Simulation summary

interface between Ag(111) and Sr-terminated SrHfO3(101) (orthorhombic perovskite type) by r2SCAN+rVV10 with HSE06 band edges => Schottky barrier to the conduction band 3.07 eV
LiZn(100) [Fd-3m] on a SiSe2(010) [Ibam] substrate by r2SCAN+rVV10 with HSE06 band edges (remark: this method failed a lab check: a barrier's change between two metals on one substrate) => Schottky barrier to the conduction band 0.299 eV, Schottky barrier to the valence band 2.36 eV
TiC(100) [Fm-3m] on a NaScO2(10-14) [R-3m] substrate by r2SCAN+rVV10 with HSE06 band edges (remark: this method failed a lab check: a barrier's change between two metals on one substrate) => Schottky barrier to the conduction band 3.24 eV, Schottky barrier to the valence band 2.54 eV
Ti5Si4(001) [P41212] on a Ba2ZrO4(001) [I4/mmm] substrate by r2SCAN+rVV10 with HSE06 band edges (remark: this method failed a lab check: a barrier's change between two metals on one substrate) => Schottky barrier to the conduction band 0.27 eV, Schottky barrier to the valence band 4.34 eV
Ti(0001) [P63/mmc] on a MgTiO3(0001) [R-3] substrate by r2SCAN+rVV10 with HSE06 band edges (remark: this method failed a lab check: a barrier's change between two metals on one substrate) => Schottky barrier to the conduction band 0.555 eV, Schottky barrier to the valence band 4.71 eV
As impurity on the Si site at the interface between C54-phase TiSi2(111) and Si(001), 1.12×10¹⁴ per cm² by r2SCAN meta-GGA (remark: an idealized interface; this method failed its lab check) => electron Schottky barrier height 0.35 eV, barrier height for hole injection from the contact 0.43 eV
diamond(111)–Ru interface by r2SCAN with HSE06 band edges (remark: this method failed its lab check) => Schottky barrier to the conduction band 4.35 eV, Schottky barrier to the valence band 0.94 eV
TiAl3(001) [I4/mmm] on a ZnP2(001) [P43212] substrate by r2SCAN+rVV10 with HSE06 band edges (remark: this method failed a lab check: a barrier's change between two metals on one substrate) => Schottky barrier to the conduction band 0.88 eV, Schottky barrier to the valence band 1.25 eV
ScSi(001) [Cmcm] on a SiO2(10-10) [P3221] substrate by r2SCAN+rVV10 with HSE06 band edges (remark: this method failed a lab check: a barrier's change between two metals on one substrate) => Schottky barrier to the conduction band 2.84 eV, Schottky barrier to the valence band 5.03 eV
Ru(0001) on LaInO3(100) (orthorhombic perovskite structure) by r2SCAN+rVV10 with HSE06 band edges => Schottky barrier to the conduction band 1.48 eV
ZnSe(001)–W interface by r2SCAN with HSE06 band edges (remark: this method failed a lab check: a barrier's change between two contacts on one III–V crystal; this method failed a lab check: a barrier's change between two nitrides or other such compounds on Si or Ge) => Schottky barrier to the conduction band 1.44 eV, Schottky barrier to the valence band 0.851 eV
BAs(001)–NiGe interface by r2SCAN with HSE06 band edges (remark: this method failed a lab check: a barrier's change between two contacts on one III–V crystal; this method failed a lab check: a barrier's change between two nitrides or other such compounds on Si or Ge) => Schottky barrier to the conduction band 1.41 eV, Schottky barrier to the valence band 0.348 eV
Ge(001)–Nb4N5 interface by r2SCAN with HSE06 band edges (remark: this method failed its lab check) => Schottky barrier to the conduction band 0.82 eV, Schottky barrier to the valence band -0.17 eV
IrO2(110) [P42/mnm] on a ZnIn2Te4(100) [I-4] substrate by r2SCAN+rVV10 with HSE06 band edges (remark: this method failed a lab check: a barrier's change between two metals on one substrate) => Schottky barrier to the conduction band 0.86 eV, Schottky barrier to the valence band 0.59 eV
Ge(001)–NiGa interface by r2SCAN with HSE06 band edges (remark: this method failed its lab check) => Schottky barrier to the conduction band 0.60 eV, Schottky barrier to the valence band 0.05 eV
Si(001)–ScSi interface, with Er segregation by r2SCAN with HSE06 band edges (remark: this method failed its lab check; 4f levels left out) => Schottky barrier to the conduction band 0.27 eV, Schottky barrier to the valence band 0.85 eV
Si(111)–Y2Au interface by r2SCAN with HSE06 band edges (remark: this method failed its lab check) => Schottky barrier to the conduction band 0.33 eV, Schottky barrier to the valence band 0.79 eV
InAs(001)–IrSi interface by r2SCAN with HSE06 band edges (remark: this method failed a lab check: a barrier's change between two contacts on one III–V crystal; this method failed a lab check: a barrier's change between two nitrides or other such compounds on Si or Ge) => Schottky barrier to the conduction band -0.721 eV, Schottky barrier to the valence band 0.970 eV
a-B0.9Ga0.1O1.5 on a GaN substrate by r2SCAN with hybrid band edges (remark: a learned potential made the glass; this method failed a lab check: barrier for electrons) => conduction-band offset ΔE_c (B0.9Ga0.1O1.5 minus GaN) 4.288 eV
CrB4(001) [Pnnm] on a GaSb(110) [F-43m] substrate by r2SCAN+rVV10 with HSE06 band edges (remark: this method failed a lab check: a barrier's change between two metals on one substrate) => Schottky barrier to the conduction band 0.45 eV, Schottky barrier to the valence band 0.16 eV
TiW(111) [Fd-3m] [bcc (111)] on a ZnS(0001)A [P63mc] [4H polytype] substrate by r2SCAN+rVV10 with HSE06 band edges (remark: this method failed a lab check: a barrier's change between two metals on one substrate) => Schottky barrier to the conduction band 1.13 eV, Schottky barrier to the valence band 2.31 eV
a-Hf0.9Lu0.1O1.95 on a Si substrate by r2SCAN with hybrid band edges (remark: a learned potential made the glass; this method failed its lab check) => conduction-band offset ΔE_c (Hf0.9Lu0.1O1.95 minus Si) 1.432 eV, valence-band offset ΔE_v (barrier for holes from Si into Hf0.9Lu0.1O1.95) 3.639 eV
WB(112) [I41/amd] on a LaAsTe(101) [Pnma] substrate by r2SCAN+rVV10 with HSE06 band edges (remark: this method failed a lab check: a barrier's change between two metals on one substrate) => Schottky barrier to the conduction band 0.08 eV
AlGaN2(000-1)–ZrGa interface by r2SCAN with HSE06 band edges (remark: this method failed its lab check) => Schottky barrier to the conduction band 2.05 eV, Schottky barrier to the valence band 2.14 eV
LaBi(100) [Fm-3m] on an InGaO3(10-12) [P63/mmc] substrate by r2SCAN+rVV10 with HSE06 band edges (remark: this method failed a lab check: a barrier's change between two metals on one substrate) => Schottky barrier to the conduction band -0.369 eV, Schottky barrier to the valence band 3.67 eV
Fd-3m YNi2(110) on Fd-3m Ge(110) by r2SCAN+rVV10 with HSE06 band edges (remark: this method failed a lab check: a barrier's change between two metals on one substrate) => Schottky barrier to the conduction band 0.768 eV, Schottky barrier to the valence band -0.0967 eV
I4/mmm Mn3Ga(112) on P42/mnm NiF2(101) by r2SCAN+rVV10 with HSE06 band edges (remark: this method failed a lab check: a barrier's change between two metals on one substrate) => Schottky barrier to the conduction band 2.74 eV, Schottky barrier to the valence band 3.25 eV
Pd on 3C-SiC(001) by r2SCAN with HSE06 band edges (remark: this method failed its lab check) => Schottky barrier to the conduction band 0.82 eV, Schottky barrier to the valence band 1.40 eV; vs experiment: Pd on SiC (3C): Schottky barrier for electrons 0.92 eV (film, (100) face, grown on Si, C-V)
AlAs(001)–NiAs interface by r2SCAN with HSE06 band edges (remark: this method failed a lab check: a barrier's change between two contacts on one III–V crystal; this method failed a lab check: a barrier's change between two nitrides or other such compounds on Si or Ge) => Schottky barrier to the conduction band 1.03 eV, Schottky barrier to the valence band 0.97 eV
Pt(100) [Fm-3m] on a MgSiAs2(001) [I-42d] substrate by r2SCAN+rVV10 with HSE06 band edges (remark: this method failed a lab check: a barrier's change between two metals on one substrate) => Schottky barrier to the conduction band 1.10 eV, Schottky barrier to the valence band 0.659 eV
C49-TiSi2(131) on Si(111) by r2SCAN meta-GGA (remark: an idealized interface; this method failed its lab check) => electron Schottky barrier height 0.68 eV, barrier height for hole injection from the contact 0.10 eV
TiSi2(001) [Fddd] on a MnPS3(001) [C2/m] substrate by r2SCAN+rVV10 with HSE06 band edges (remark: this method failed a lab check: a barrier's change between two metals on one substrate) => Schottky barrier to the conduction band 0.69 eV, Schottky barrier to the valence band 2.30 eV